DFT results

When a neutral Mo vacancy in a sheet of MoSe2 (36-atom cell) is calculated with LDA (remark: doubtful: the moment doesn't fit the electron count, so bands are partly filled on this k-mesh), the net spin moment of the cell is 0.564 μB and the largest spin moment on one atom is 0.060 μB.

We ran GGA-PBE on a neutral bromine-site vacancy (V_Br) in vacancy-ordered double perovskite rubidium hexabromotellurate (36-atom supercell) and found that its net spin moment of the cell is 1 μB and its largest spin moment on one atom is 0.278 μB.

We ran LDA on Zn substituting for Al in GaAlO3 (R-3) (12.5% Zn) and found that its net spin moment of the cell is 1 μB and its largest spin moment on one atom is 0.124 μB.

When neutral interstitial hydrogen (H_i) in zircon-type yttrium orthovanadate (36-atom supercell) is calculated with PBEsol+U, the net spin moment of the cell is 1 μB and the largest spin moment on one atom is 0.932 μB.

We ran LDA on a neutral thallium-site vacancy (V_Tl) in ZnTlGaO4 (No. 160) (28-atom supercell) and found that its net spin moment of the cell is 3 μB and its largest spin moment on one atom is 0.288 μB.

We ran GGA-PBE on a neutral Hf vacancy in HfZr2TiO8 (I-4) (48-atom cell) and found that its net spin moment of the cell is 4.002 μB and its largest spin moment on one atom is 0.591 μB.

When silicon-site indium (In_Si) in Mg2SnSiN4 (No. 82) (doped at 1 in 4, biaxially strained by +3% in the (001) plane) is calculated with GGA-PBEsol, the net spin moment of the cell is 0.999 μB and the largest spin moment on one atom is 0.097 μB.

When a neutral molybdenum-site vacancy (V_Mo) in ordered W0.5Mo0.5O2 (No. 187) (24-atom supercell) is calculated with LDA, the net spin moment of the cell is 0.000 μB and the largest spin moment on one atom is 0.000 μB.

When strontium-site potassium (K_Sr) in SrB4S7 (No. 31) (site fraction 1/4) is calculated with GGA-PBEsol (remark: doubtful), the net spin moment of the cell is 0.420 μB and the largest spin moment on one atom is 0.070 μB.

We ran GGA-PBEsol on a neutral As vacancy (site 4 of 6) in Ga4ScAlAs6 (Cm) (36-atom cell) (remark: doubtful) and found that its net spin moment of the cell is 0.246 μB and its largest spin moment on one atom is 0.022 μB.

We ran GGA-PBE on Hg substituting for Ga in A15 V3Ga (Pm-3n) (25% Hg) (remark: doubtful) and found that its net spin moment of the cell is 0.001 μB.

When a neutral nitrogen-site vacancy (V_N) (site 8 of 8) in GeSi2N4 (No. 6) (28-atom supercell) is calculated with GGA-PBEsol (remark: doubtful), the net spin moment of the cell is 0.416 μB and the largest spin moment on one atom is 0.024 μB.

When boron-site germanium (Ge_B) in RbNa2BO3 (No. 59) (site fraction 1/4) is calculated with GGA-PBE, the net spin moment of the cell is 1 μB and the largest spin moment on one atom is 0.224 μB.

When nitrogen-site carbon (C_N) (site 2 of 2) in β-silicon nitride (6.25% C doping) is calculated with GGA-PBEsol, the net spin moment of the cell is 1 μB and the largest spin moment on one atom is 0.373 μB.

When tin-site antimony (Sb_Sn) in 2H-tin disulfide (site fraction 1/9) is calculated with PBE+D3(BJ) (remark: doubtful), the net spin moment of the cell is 0.480 μB and the largest spin moment on one atom is 0.072 μB.

When indium-site mercury (Hg_In) in LaCu2InO4 (No. 2) (site fraction 1/4) is calculated with AM05, the net spin moment of the cell is 0.967 μB and the largest spin moment on one atom is 0.127 μB.

We ran r²SCAN+D3(BJ) on selenium-site phosphorus (P_Se) in KNaSe (No. 216) (site fraction 1/8) and found that its net spin moment of the cell is 1 μB and its largest spin moment on one atom is 0.613 μB.

When selenium-site bromine (Br_Se) in a sheet of ordered InSe0.5S0.5 (site fraction 1/9) is calculated with r²SCAN+D3(BJ) (remark: doubtful), the net spin moment of the cell is 0.500 μB and the largest spin moment on one atom is 0.014 μB.

We ran r²SCAN on zinc-site copper (Cu_Zn) (site 7 of 7) in ordered Mg0.125Zn0.875O (No. 6) (14.3% Cu doping) and found that its net spin moment of the cell is 1 μB and its largest spin moment on one atom is 0.632 μB.

When sodium-site cadmium (Cd_Na) in NaLiBa2H6 (No. 225) (site fraction 1/4) is calculated with revTPSS (remark: doubtful), the net spin moment of the cell is 0.326 μB and the largest spin moment on one atom is 0.015 μB.

When indium-site titanium (Ti_In) (site 2 of 3) in ordered In0.5Al0.5As (No. 1) (site fraction 1/6) is calculated with HSE, the net spin moment of the cell is 1 μB and the largest spin moment on one atom is 0.878 μB.

We ran SCAN on nitrogen-site sulfur (S_N) in Al6C3N2 (No. 166) (site fraction 1/6) (remark: doubtful: the moment doesn't fit the electron count, so bands are partly filled on this k-mesh) and found that its net spin moment of the cell is 0.625 μB and its largest spin moment on one atom is 0.012 μB.

When sodium-site cadmium (Cd_Na) in NaIO2F2 (No. 63) (site fraction 1/4) is calculated with GGA-PBEsol (remark: doubtful), the net spin moment of the cell is 0.334 μB and the largest spin moment on one atom is 0.073 μB.

We ran GGA-PBEsol on oxygen-site nitrogen (N_O) (next to 2 Cr and 1 Mn) in CrMnO4 (No. 11) (6.25% N doping) and found that its net spin moment of the cell is 19 μB and its largest spin moment on one atom is 2.762 μB.